First-principles data

Compound  Space group  Case  Theory  Result
Ca2ZnGe2  C2/m, no. 12  -  r2SCAN  energy above the convex hull 41 meV atom⁻¹; atomization energy per atom 3.32 eV/atom; density of states at the Fermi level 0.13 per eV per atom; unrenormalized Sommerfeld coefficient γ0 1.55 mJ/(mol K²); crystallographic density Dx 4.37 g/cm^3
Ru4Zn3NiP4  P-43m, no. 215  -  PBEsol+DMFT  Sommerfeld coefficient γ 17.03 mJ/(mol K²)
VNi15Sb4  P4/mmm  -  r2SCAN  energy above the convex hull 42 meV atom⁻¹; atomization energy per atom 4.34 eV/atom; density of states at the Fermi level 0.82 per eV per atom; unrenormalized Sommerfeld coefficient γ0 38.8 mJ/(mol K²); crystallographic density Dx 9.61 g/cm^3; DFT+SOC formation energy -0.102 eV/atom
CaMo2O5  P21/m, no. 11  (100) plane strained biaxially by -1.5%  PBEsol+DMFT  Sommerfeld coefficient γ 9.408 mJ/(mol K²)
Co2O  P-31m, no. 162  -  PBEsol+DMFT  Sommerfeld coefficient γ 126.72 mJ/(mol K²)
MgZn4Se5  P3m1, no. 156  -  r2SCAN, harmonic  r2SCAN vibrational entropy at 298 K 357 J/(mol K); maximum Γ-point phonon frequency ω_max (r²SCAN, no non-analytic term correction) 341 cm⁻¹; r2SCAN frequency of the lowest optical mode at Γ (negative values denote imaginary frequencies) 20 cm⁻¹; average phonon frequency (r2SCAN) 161 cm⁻¹; phonon zero-point energy computed with the r2SCAN functional 29.9 meV atom⁻¹; largest phonon wavenumber at the r2SCAN level 341 cm⁻¹
MgWN2  R3m  -  a learned potential, quasi-harmonic to first order, at constant pressure, without any electrons' part, on a structure that the potential relaxed and DFT didn't  MLIP-predicted specific heat at constant pressure at 300 K 68.8 J/(mol K)
Ba2Ir3Al9  C2/c, no. 15  -  r2SCAN  energy above the convex hull 76 meV atom⁻¹; atomization energy per atom 4.74 eV/atom; density of states at the Fermi level 0.34 per eV per atom; unrenormalized Sommerfeld coefficient γ0 11.3 mJ/(mol K²); crystallographic density Dx 6.95 g/cm^3; DFT+SOC formation energy -0.606 eV/atom